DFT results

DFT (PBE) run on YZnPO (R-3m) finished: cell volume V (hexagonal axes, 24 atoms) = 400.1 Å³, volume per atom = 16.67 Å³
DFT (PBEsol) run on SbNbO4 (P-1) (remark: doubtful: it relaxed to a cell whose proportions differ from the given one's by over 8%) finished: cell volume V = 325.8 Å³, number of formula units Z = 4